crystal  space group  functional  volume scaling exponent of the magnetic moment  bulk modulus of elasticity [GPa]
Cr2Zn9Ga3  P-3m1  r2SCAN  3.06  71.1
Rh2CrSn  I4/mmm  r2SCAN  0.85  187
La2CoP  Amm2  r2SCAN  1.39  54.4
Sc8MnZn2  C2/m  r2SCAN  1.03  62.1
LaCoGaN  P4/nmm  r2SCAN  16.4  117
C14 NbCo2  -  r2SCAN  1.51  193
FeCo7  P4/mmm  r2SCAN  0.42  208
CoMn2V3(PO4)6  P1  r²SCAN+U  0.14  133